Computed values

Sc4GaSnC2 in P-6m2
functional: r²SCAN
formation energy: -0.7 eV/atom

RbScSeS in Pm, 1 + 1 superlattice
functional: PET-OMAD-S (machine-learned potential)
formation energy: -1.7 eV/atom

CaAl2C2 in P-3m1
functional: LAK
formation energy: -0.3 eV/atom

Pb2MgNpO8 in Cmmm
functional: r²SCAN
formation energy: -2.0 eV/atom

C13H12N4O in P21
functional: r²SCAN+rVV10
formation energy: 0.0 eV/atom

Nb2O3F3 in I213
functional: r²SCAN
formation energy: -3.1 eV/atom

Al2SeS in Cmme, 2/2 SL
functional: PET-OMAD-S (machine-learned potential)
formation energy: -0.7 eV/atom